Simulation summary

1. amorphous 18.3In2O3–32SiO2–27.2ZnO–22.5SnO2 (mol%): r²SCAN (remark: a learned potential made the glass) static k value 10.971
2. amorphous 36.4In2O3–33.1Ga2O3–30.5SnO2 (mol%): r²SCAN (remark: a learned potential made the glass) static k value 14.096
3. amorphous Si21Sb17Te62: r²SCAN (remark: a learned potential made the glass) static k value 17.576
4. amorphous As28Sb6Te52Se14: r²SCAN (remark: a learned potential made the glass) static k value 22.303
5. amorphous Si0.63Al0.37O1.343N0.315: r²SCAN (remark: a learned potential made the glass) static k value 6.103
6. amorphous 82GeO2–13ZnO–5SiO2 (mol%): r²SCAN (remark: a learned potential made the glass) static k value 6.958
7. amorphous Ge10Sb7Te70S13: r²SCAN (remark: a learned potential made the glass) static k value 32.0
8. amorphous 50.4Ta2O5–49.6ZnO (mol%): r²SCAN (remark: a learned potential made the glass) static k value 17.528
9. amorphous 60Al2O3–28P2O5–12B2O3 (mol%): r²SCAN (remark: a learned potential made the glass) static k value 5.699
10. amorphous 59.2SiO2–14.8B2O3–14.1Al2O3–12P2O5 (mol%): r²SCAN (remark: a learned potential made the glass) static k value 3.900
11. amorphous Hf68La19Al7Zr6 oxide: r²SCAN (remark: a learned potential made the glass) static k value 21.555
12. amorphous 81TiO2–19Nb2O5 (mol%): r²SCAN (remark: a learned potential made the glass) static k value 28.256
13. amorphous Ge18As11Te53Se18: r²SCAN (remark: a learned potential made the glass) static k value 20.620
14. amorphous Sb35As17Te48: r²SCAN (remark: a learned potential made the glass) static k value 42.072
15. amorphous 70.5ZrO2–13.6Nb2O5–15.9HfO2 (mol%): r²SCAN (remark: a learned potential made the glass) static k value 23.2
16. amorphous Si47C24H20N9 (ρ = 2.369 g/cm³): r²SCAN (remark: a learned potential made the glass) static k value 11.249
17. amorphous As18Ge14Ga6Se62: r²SCAN (remark: a learned potential made the glass) static k value 10.004
18. amorphous As38In12Te50: r²SCAN (remark: a learned potential made the glass) static k value 22.8
19. amorphous 52HfO2–28SiO2–20BaO (mol%): r²SCAN (remark: a learned potential made the glass) static k value 12.3
20. amorphous Si0.78B0.22O0.702N0.792: r²SCAN (remark: a learned potential made the glass) static k value 5.681
21. amorphous 51.9SiO2–25.2Al2O3–23Na2O (mol%): r²SCAN (remark: a learned potential made the glass) static k value 6.305
22. amorphous Ge44As20Sb6Se30: r²SCAN (remark: a learned potential made the glass) static k value 20.0
23. amorphous Al0.54Hf0.46O1.39N0.226: r²SCAN (remark: a learned potential made the glass) static k value 14.804
24. amorphous Sb27Ge12S49Se12: r²SCAN (remark: a learned potential made the glass) static k value 14.0
25. amorphous 52ZrO2–48PbO (mol%): r²SCAN (remark: a learned potential made the glass) static k value 22.992
26. amorphous Sb30Ge6Se57Te7: r²SCAN (remark: a learned potential made the glass) static k value 20.099
27. amorphous B0.37Si0.34Ba0.29O1.226N0.2: r²SCAN (remark: a learned potential made the glass) static k value 7.973
28. amorphous Sn56In44 oxide: r²SCAN (remark: a learned potential made the glass) static k value 15.096
29. amorphous Ge27Se73: r²SCAN (remark: a learned potential made the glass) static k value 7.708
30. amorphous Al50Si50 oxynitride with 19% N: r²SCAN (remark: a learned potential made the glass) static k value 7.038
31. amorphous 63.9Al2O3–27.9SiO2–8.2SrO (mol%): r²SCAN (remark: a learned potential made the glass) static k value 7.958
32. amorphous As19S73Te8: r²SCAN (remark: a learned potential made the glass) static k value 8.217